{"formula": "BaMg5Ge3", "sg": "Pnma, no. 62", "xc": "r²SCAN", "magnetic moment per formula unit [μB]": 0.00}
{"formula": "VZn3", "sg": "P63/mmc, no. 194", "xc": "LDA+SOC", "remark": "another spin order may be lower", "total magnetic moment per formula unit [μB]": 0.67}
{"formula": "Li2CaMo2N4", "sg": "R-3m, no. 166", "xc": "r²SCAN", "magnetic moment per formula unit [μB]": 0.00}
{"formula": "BaGd2O3", "sg": "P-3m1, no. 164", "xc": "AM05+U+SOC", "remark": "not the ground state", "total spin moment [μB per formula unit]": 14.12}
{"formula": "Nb7Mn6", "sg": "R-3m", "xc": "GGA-PBEsol", "remark": "doubtful: two programs disagree under PBEsol; other calculations of this phase find no net moment", "net magnetic moment [μB/formula unit]": 1.98}
{"formula": "VSn2S3Se3", "sg": "P3m1, no. 156", "xc": "revPBE", "remark": "another spin order may be lower", "magnetic moment [μB/formula unit]": 1.03}
{"formula": "Co2TiSi", "sg": "Fm-3m, no. 225", "xc": "r²SCAN", "total spin moment [μB per formula unit]": 2.0}
{"formula": "CdNiO2", "sg": "P3m1, no. 156", "xc": "GGA-PBEsol", "remark": "another spin order may be lower", "total magnetic moment per formula unit [μB]": 2.01}
{"formula": "TiMn", "sg": "Pm-3m, no. 221", "xc": "r²SCAN", "remark": "the magnetic order is undecided", "total magnetic moment per formula unit [μB]": 0.9}
{"formula": "Li2ZrCl6", "sg": "P-31m", "xc": "r2SCAN+rVV10", "magnetic moment per formula unit [μB]": 0.00}
{"formula": "FeCoIn", "sg": "I4mm, no. 107", "xc": "HSE", "remark": "another spin order may be lower", "total magnetic moment [μB/formula unit]": 4.85}
{"formula": "RbFeO6Cl", "sg": "P312, no. 149", "xc": "r2SCAN+rVV10", "remark": "another spin order may be lower", "magnetic moment per formula unit [μB]": 2.00}
{"formula": "Rb2In7Bi", "sg": "P4mm, no. 99", "xc": "r2SCAN+rVV10", "total magnetic moment [μB per formula unit]": 0.00}
{"formula": "MgBeSi2P4", "sg": "Pc, no. 7", "xc": "HSE", "total spin moment [μB per formula unit]": 0.00}
{"formula": "pyrite-type RhSe2", "sg": "Pa-3", "xc": "r²SCAN", "net magnetic moment [μB per formula unit]": 0.00}
{"formula": "Bi3InO6", "sg": "Cmc21", "xc": "r2SCANh", "magnetic moment [μB/formula unit]": 0.00}